Calculated properties

At the r2SCAN+U level, CsFePO$_4$·6H$_2$O (Imm2) shows a mean Bader basin volume (Cs) of 40.5 Å³, a mean Bader basin volume (Fe) of 9.7 Å³, a mean Bader basin volume (H) of 1.6 Å³, a mean Bader basin volume (P) of 2.8 Å³ and a mean Bader basin volume (O) of 17.5 Å³.

At the r2SCAN+rVV10 level, TlCuSbTe3 (P21/m) shows a mean Bader basin volume (Tl) of 30.1 Å³, a mean Bader basin volume (Cu) of 14.5 Å³, a mean Bader basin volume (Sb) of 23.9 Å³ and a mean Bader basin volume (Te) of 37.4 Å³.